DFT (PBEsol) gives monoclinic Ag2CdSe3SiTe (Cm, #8) a volume of the unit cell of 419.5 Å³ and a number of formula units Z of 2.
DFT (PBEsol) predicts that monoclinic Co-Ni-Pd compound Co2Ni3Pd3 (P2/m, #10) has a unit cell volume of 96.75 Å³ and a number of formula units Z of 1.